DFT results

Crystal, Symmetry, System, Functional, Change in net spin moment caused by a single vacancy [μ_B]
O₅Ti₂V, C2/c, neutral vanadium-site vacancy (v_V), r2SCAN+U, 3
CdSe₅Zn₄, I-4m2, neutral cadmium-site vacancy (VCd), r2SCAN+rVV10, 0.00